We ran GGA-PBEsol on NbV3O8 [P2/m, monoclinic] and found that its total magnetic moment is 3.91 μB per formula unit.
We ran r2SCAN+rVV10 on MoCoGa [I4mm, tetragonal] (remark: other calculations of this phase find no net moment) and found that its total magnetic moment is 0.72 μB per formula unit.